Computed values

At the PBEsol level, InAlP2 in P-4m2 (-1.6% uniaxial strain along [110]) shows an avg. transverse strain ε_T of 0.574 %.
According to PBEsol, D022 TiAl3 in I4/mmm, #139 (under uniaxial strain of -0.8% in the [001] direction) has an avg. transverse strain ε_T of 0.131 %.
According to PBEsol, C1 Li2 N2 in I4/mmm, #139 (under uniaxial strain of +2% in the [001] direction) has an avg. transverse strain ε_T of -0.888 %.
At the PBEsol level, O4 Si1 Ti1 in I-4m2, #119 (under uniaxial strain of +1.2% in the [110] direction) shows an avg. transverse strain ε_T of -0.403 %.
At the PBEsol level, wurtzite SiC (under uniaxial strain of -2.4% in the [0001] direction) shows an avg. transverse strain ε_T of 0.249 %.
According to PBEsol, ordered CdS0.5Se0.5 in P-4m2, #115 (under uniaxial strain of +2% in the [001] direction) has an avg. transverse strain ε_T of -0.832 %.
At the PBEsol level, Be1 S2 Zn1 in R3m, #160 (under uniaxial strain of +0.5% in the [0001] direction) shows an avg. transverse strain ε_T of -0.116 %.
At the PBEsol level, δ-Al3Ni2 (under uniaxial strain of +2% in the [0001] direction) shows an avg. transverse strain ε_T of -0.359 %.
According to r2SCAN, stannite Cu2HgSiTe4 (under uniaxial strain of -0.75% in the [110] direction) has an avg. transverse strain ε_T of 0.230 %.
At the PBEsol level, GaAlN2 in R3m (+1% uniaxial strain along [1-100]) shows an avg. transverse strain ε_T of -0.245 %.
At the PBEsol level, T2-MgAl2C2 (under uniaxial strain of +1% in the [11-20] direction) shows an avg. transverse strain ε_T of -0.246 %.
At the PBEsol level, PtS in P42/mmc (+1% uniaxial strain along [001]) shows an avg. transverse strain ε_T of -0.504 %.